Compound & Space group & Functional & ρ$_{calc}$ [g cm⁻³] & Energy relative to competing phases [meV per atom] \\
\hline
BiLiO$_2$ & Fdd2, #43 & optB86b-vdW & 7.58 & 111 \\
Tl4Sb4TeS7 & R3m & vdW-DF-cx & 6.47 & 8 \\